DFT results

## Mg₃V₂O₈ (magnesium vanadium oxide) in R-3m, 300 K
r2SCAN results
a-axis lattice thermal conductivity of a single 100 nm grain: 6.2 W/(m·K)
intragranular κ_lat along the b axis (grain size 100 nm): 6.2 W/(m·K)
grain-interior phonon thermal conductivity parallel to c at 100 nm grain size: 6.5 W/(m·K)

## intermetallic Y₄ScAg in P4/mmm
r2SCAN results
electron occupation of the 4d subshell per yttrium atom: 2.1
DOS-weighted average of E − E_F over occupied Y 4d states: -1.03 eV
electron occupation of the 3d subshell per scandium atom: 1.7
DOS-weighted average of E − E_F over occupied Sc 3d states: -0.79 eV
electron occupation of the 4d subshell per silver atom: 9.7
DOS-weighted average of E − E_F over occupied Ag 4d states: -5.17 eV

## KNaHfTe3 in C2/m
r2SCAN+rVV10 results
volume per atom: 31.8 Å³ per atom

## Ag6Zn6Bi in Immm
r2SCAN results
width of the energy range where the principal components of Re ε differ in sign: 0.00 eV
mean ε2 over 800–2500 nm (interband only, no Drude term): 49

## Zr5Si3 on Si(001), with segregated Te
r2SCAN with HSE06 band edges results
remark: this method failed its lab check
n-type SBH: 0.31 eV
p-type SBH: 0.80 eV

## CsPO2F2 in Pnma, neutral P vacancy, P-rich
r2SCAN results
formation energy before relaxation: 16.42 eV
total magnetic moment change ΔM: 1 μ_B

## Mn₂P₄O₁₃ in P2₁/c
r2SCAN+U results
ΔE_f: -2.33 eV per atom

## Sr₂UAg₂S₅ (strontium uranium silver sulfide) in C2/m
HSE06 results
computed band gap: 1.72 eV

## Y₅Co₂Te₂ (yttrium cobalt telluride) in Cmcm
r2SCAN+rVV10 results
total magnetic moment per atom: 0.02 μB/atom

## SrZn2Sb2 in P-3m1
HSE06 + spin-orbit coupling results
undoped conductivity σ along lattice vector a divided by scattering time τ at 300 K: 0.13 ×10¹⁸ per Ω m s
undoped conductivity σ along lattice vector a divided by scattering time τ at 600 K: 1.4 ×10¹⁸ per Ω m s
undoped conductivity σ along lattice vector a divided by scattering time τ at 900 K: 3.9 ×10¹⁸ per Ω m s
intrinsic c-axis conductivity normalised by the relaxation time τ at 300 K: 0.044 ×10¹⁸ per Ω m s
intrinsic c-axis conductivity normalised by the relaxation time τ at 600 K: 0.36 ×10¹⁸ per Ω m s
intrinsic c-axis conductivity normalised by the relaxation time τ at 900 K: 1.0 ×10¹⁸ per Ω m s

## Y4RhTeSe2 in P2/m
r2SCAN+rVV10 results
d_NN(Y–Rh): 2.78 angstrom
d_NN(Y–Se): 2.85 angstrom
d_NN(Y–Te): 3.02 angstrom

## Ba₂In₂O₅ (barium indium oxide) in Ima2, Ge atom occupying an In lattice site (6-fold site), substituted fraction x = 1/8
LDA results
remark: doubtful: it includes the strain energy of another functional's geometry
energy of substitution: 0.22 eV

## film of AcH₂(111) [Fm-3m] on MgO(100) [Fm-3m]
r2SCAN+rVV10 with HSE06 band edges results
remark: this method failed a lab check: a barrier's change between two metals on one substrate
n-type SBH: 2.38 eV
p-type SBH: 4.31 eV

## K₂ThSeS₂ in C2/m, vacancy on the S sublattice, at the chemical potential limit most favorable to the defect
r2SCAN+rVV10 with HSE06 band edges results
remark: further charges may be stable
formation energy at the VBM for charge state +2: -3.35 eV
formation energy at the VBM for charge state +1: -1.39 eV
formation energy at the VBM for charge state 0: 1.69 eV

## rock-salt ScBi in Fm-3m, electrons
r2SCAN + spin-orbit coupling results
remark: The undoped crystal's own electrons and holes change the coefficient by 10 μV/K or more up to 10²¹ per cm³ at 300 K, up to 10²¹ at 600 K and up to 10²¹ at 900 K, and the second set's often at heavier doping and lower temperature too. Those values hang on the overlap, and on giving electrons and holes the same relaxation time. r2SCAN can close a real gap. HSE06 gives these bands no gap
S (600 K, doping 1e+18 cm⁻³): -11 uV/K
S (600 K, doping 1e+19 cm⁻³): -11 uV/K
S (600 K, doping 1e+20 cm⁻³): -11 uV/K
S (600 K, doping 1e+21 cm⁻³): -14 uV/K

## CsSrCuI₄ (cesium strontium copper iodide) in P2₁/m
r2SCAN+rVV10 results
mean Cs Bader volume: 40.6 Å³
mean Sr Bader volume: 20.9 Å³
mean Cu Bader volume: 15.9 Å³
mean I Bader volume: 49.6 Å³

## MnPdAsO₆ in C2/c
r2SCAN + spin-orbit coupling results
Mn orbital moment for magnetization along [1 0 −0.62]: -0.016 μ_B
Pd orbital moment for magnetization along [1 0 −0.62]: 0.005 μ_B
μ_orb of Mn (spins ∥ b): -0.015 μ_B
μ_orb of Pd (spins ∥ b): 0.005 μ_B

## Rb₂NaLuI₆ (rubidium sodium lutetium iodide) in Fm-3m
r2SCAN+rVV10 results
electron occupation of the 4p subshell per rubidium atom: 6.0
occupied Rb 4p band center relative to the valence band maximum: -10.46 eV
electron occupation of the 5d subshell per lutetium atom: 2.0
electron occupation of the 4f subshell per lutetium atom: 14
occupied Lu 4f band center relative to the valence band maximum: -4.28 eV
electron occupation of the 5p subshell per iodine atom: 5.5

## MgLaScCd in F-43m, +2% uniaxial strain along [100], other dimensions held
r2SCAN results
lowest Γ-point phonon frequency excluding acoustic modes (imaginary reported as negative): 89.05 cm⁻¹

## MgCu2Au in Pmmn
r2SCAN results
plasma frequency: 7.40 eV
Fermi velocity v_F (rms): 10.4 ×10⁵ m/s
ρλ: 9.79 ×10⁻¹⁶ Ω m²
minimum plasma frequency: 6.82 eV
ω_p,max: 8.12 eV
figure of merit ρλ along the optimal transport axis: 8.24 ×10⁻¹⁶ Ω m²

## YTaSb₂O₇ in C222₁
r2SCAN results
volume per atom: 14.0 Å³ per atom

## Sr₃SiH₂ in Cmcm
r2SCAN+rVV10 shifted to the HSE06 gap results
refractive index n (λ → ∞): 3.20
high-frequency relative permittivity: 10.2
589 nm refractive index: 3.46
long-wavelength birefringence: 0.165
birefringence at 589 nm: 1.763
energy at which direct absorption first reaches 1 per micrometre: 0.92 eV

## BS in P-3m1
r2SCAN+D3(BJ) results
remark: doubtful: two programs disagree under rev-vdW-DF2
lattice parameter c: 6.870 angstrom

## W2Mo8AlNi in P-1
PBEsol results
computed band gap: 0.00 eV